formula  symmetry  functional  result
TaWSi4  C2/m, monoclinic  PBE  cell volume V (12 atoms) 170.9 Å³
YHf3N5  Cmcm  PBEsol  cell volume V 443.5 Å³; number of atoms in the cell 36; volume per atom 12.32 Å³